Calculated properties

| Formula | Symmetry | Method | Effective mass of electrons [m₀] |
|---|---|---|---|
| Na3WF7 | Cm | r2SCAN+U | 7.10 |
| CdPbBaO₂Br₂ | Cm | r2SCAN+rVV10 | 0.90 |